Simulation summary

Calculations on the Sr2Cu2ZrSe5(10-1) surface (C2/m) (Cu termination above Se, from the bulk band edges) with HSE06 yield a surface ionisation energy of 5.24 eV.

Calculations on the LaCoC(010) surface (P21/c) (6.2 Å thick) with r2SCAN yield a surface ionisation energy of 2.43 eV.

With r2SCAN+rVV10, we obtain for the Sb4SiTe7(0001) surface (P-3m1) (Te termination above Sb, Te and Sb, from the bulk band edges) a surface ionisation energy of 4.52 eV.

With r2SCAN, we obtain for the (10-2) surface plane of sodium pentahydrogen bis(phosphate) (P21/c) (H termination above H and O, from the bulk band edges) a surface ionisation energy of 8.24 eV.

Calculations on the CdGa2GeAs4(110) surface (Pmn21) with r2SCAN+rVV10 yield a surface ionisation energy of 5.15 eV.

Calculations on the SrP2(11-1) surface (P21/c) (P termination above P, Sr and P, from the bulk band edges) with r2SCAN yield a surface ionisation energy of 3.81 eV.

Calculations on the (010) surface of SrCa4O5 (C2/m) (3.4 Å film) with r2SCAN yield a surface ionisation energy of 3.79 eV.

With HSE06, we obtain for the Hf3GeO8(112) surface (I-42m) (O termination above O and 2 O, from the bulk band edges) a surface ionisation energy of 8.26 eV.

Calculations on the tribarium diphosphide(332) surface (Ia-3) (2 Ba (out of Ba5P2) termination above Ba, a half-occupied layer of P, Ba, 2 P and Ba, from the bulk band edges) with HSE06 yield a surface ionisation energy of 2.97 eV.

With r2SCAN+U, we obtain for the Ca2Fe3O8(01-1) surface (P-1) (O termination above O and Ca, from the bulk band edges) a surface ionisation energy of 5.98 eV.

With HSE06, we obtain for the (101) surface of Au2O3 (Fdd2) (ending in O over Au, from the bulk band edges) a surface ionisation energy of 7.43 eV.

Calculations on the C16H15CdClN2O2S(010) surface (P-1) (H termination above H (out of CH), C (out of CH), H, 3 H, H and 3 C, from the bulk band edges) with r2SCAN+rVV10 yield a surface ionisation energy of 4.95 eV.